{"compound": "InCuSc2", "space_group": "Fm-3m", "method": "r2SCAN meta-GGA", "L*": 73, "a* (CIELAB colour)": 1, "colour coordinate b*": 7, "chroma (C*ab)": 7}